tetragonal Fe2TeSe6 (P42/mnm) | r²SCAN | unit cell volume (18 atoms) 419.5 Å³ | volume per atom 23.31 Å³
cubic MgZn3Se4 (P-43m) | MACE-MPA-0+D3(BJ) (machine-learned potential) | unit cell volume 188.9 Å³ | number of formula units Z 1 | volume per atom 23.61 Å³
cubic Cu6SnSb (Fm-3m) | PET-OMat-S (machine-learned potential) | unit cell volume 470.0 Å³ | number of atoms in the cell 32 | volume per atom 14.69 Å³
Ba3AlInO6 (Cmcm) | MACE-MPA-0 (machine-learned potential) | cell volume V 727.9 Å³ | number of formula units Z 4
orthorhombic Hf2PdSi2 (Immm) | HISS | unit cell volume 164.0 Å³ | number of atoms in the cell 10
MoPt2-type VPt2 (Immm) | PET-MAD-S 1.6 (machine-learned potential) | conventional cell volume 86.52 Å³ | number of atoms in the cell 6
PtBe4Al (P-6m2) | r²SCAN | cell volume 65.94 Å³ | number of atoms in the cell 6
InSb (P4/nmm) | optB88-vdW | cell volume V 114.8 Å³ | number of atoms in the cell 4
cubic Ti3Cu2O (P4132) | GGA-PBEsol | unit cell volume 293.2 Å³ | number of atoms in the cell 24
trigonal CdSiAsI (P3m1) | rev-vdW-DF2 | unit cell volume (Z = 2) 251.2 Å³
trigonal CdSiAsCl (P3m1) | LDA | unit cell volume 192.4 Å³ | number of formula units Z 2
rhombohedral Cs2FBr (R-3m) | GGA-PBE | unit cell volume (hexagonal axes, Z = 3) 457.3 Å³